Zr5Ge3Si [P63/mcm]
functional: DFT-r2SCAN
Zr 4d partial density of states at the Fermi level per eV per Zr atom: 0.64
Ge 4s partial density of states at the Fermi level per eV per Ge atom: 0.010
Ge 4p partial density of states at the Fermi level per eV per Ge atom: 0.11
Si 3p partial density of states at the Fermi level per eV per Si atom: 0.23

Pd4CuZn8 [Pmm2]
functional: DFT-r2SCAN
Pd 4d partial density of states at the Fermi level per eV per Pd atom: 0.16
Cu 3d partial density of states at the Fermi level per eV per Cu atom: 0.069
Zn 3d partial density of states at the Fermi level per eV per Zn atom: 0.006

Ti2V2Al [C2/m]
functional: DFT-r2SCAN
Ti 3d partial density of states at the Fermi level per eV per Ti atom: 0.64
V 3d partial density of states at the Fermi level per eV per V atom: 0.53
Al 3p partial density of states at the Fermi level per eV per Al atom: 0.12

Mn7ZnN2 [P4/mmm]
functional: DFT-r2SCAN
Mn 3d partial density of states at the Fermi level per eV per Mn atom: 0.28
Zn 3d partial density of states at the Fermi level per eV per Zn atom: 0.004
N 2p partial density of states at the Fermi level per eV per N atom: 0.026